DFT results

When SrZn11 in I41/amd is calculated with r2SCAN, the highest phonon energy is 28 meV.
When zinc-blende BeO is calculated with r2SCAN, the formation energy is -3.0 eV per atom. Experimentally, BeO (P63mc) has a formation enthalpy of -610 kJ/mol (298 K).
We ran r2SCAN on SrCuC in P21/c and found that its density is 4.51 g/cm³, its energy above competing phases is 8 meV/atom, its cohesive energy is 4.55 eV/atom and its states at Fermi level is 0.18 per eV per atom.
We ran r2SCAN on yttrium aluminum sulfide (Y$_3$Al$_5$S$_{12}$) in #230 and found that its highest phonon frequency is 519 cm-1, its mean phonon frequency is 250 cm-1, its Debye temperature of the mean phonon frequency is 479 K, its widest phonon gap is 0 cm-1, its zero point energy is 46.4 meV/atom and its isochoric specific heat at 298 K is 0.553 J/(g K).
We ran r2SCAN on AlAs(110) contacted by V$_2$C and found that its interface energy is 1.78 J/m².
When URuAl intermetallic in #189 is calculated with r2SCAN, the field gradient Vzz (Al) is 1.38 ×10²¹ V/m², the field gradient's asymmetry (Al) is 0.79, the quadrupole coupling size (Al) is 4.88 MHz and the highest NQR line (Al) is 1.34 MHz.
When lanthanum yttrium aluminum oxide (LaYAl$_2$O$_6$) in #26 is calculated with HSE06, the volume is 11 Å³ per atom.
We ran r2SCAN on Co-B-Ta metallic glass (20 at.% B and 5 at.% Ta, balance Co) (remark: a learned potential made the glass; this method failed its lab check) and found that its vibrational thermal conductivity at 300 K is 0.86 W/(m K).